1. Sr2Pd4SnSi3 in P-4m2, no. 115: r2SCAN elastic constant (C11) 150 GPa, elastic constant (C12) 55.2 GPa, elastic constant (C13) 86.2 GPa, elastic constant (C33) 138 GPa, elastic constant (C44) 46.6 GPa, elastic constant (C66) 32.1 GPa